Computed values

Within r2SCAN+rVV10, Ca2ScGaTe5 (Cmc21) is found to have an avg. Bader charge (Ca) of 1.50 e, an avg. Bader charge (Sc) of 1.70 e, an avg. Bader charge (Ga) of 0.66 e and an avg. Bader charge (Te) of -1.07 e.
LaAgSnSe3 (P21/m) was studied in r2SCAN+rVV10, where its avg. Bader charge (Ag) equals 0.21 e, its avg. Bader charge (La) equals 1.81 e, its avg. Bader charge (Sn) equals 0.97 e and its avg. Bader charge (Se) equals -1.00 e.
Cd3OsSc4 (P4/mmm) was studied in r²SCAN, where its avg. Bader charge (Sc) equals 1.46 e, its avg. Bader charge (Os) equals -2.10 e and its avg. Bader charge (Cd) equals -1.25 e.
ZrCdBi2O6 (R3) was studied in r²SCAN, where its avg. Bader charge (Bi) equals 1.93 e, its avg. Bader charge (Cd) equals 1.32 e, its avg. Bader charge (Zr) equals 2.61 e and its avg. Bader charge (O) equals -1.30 e.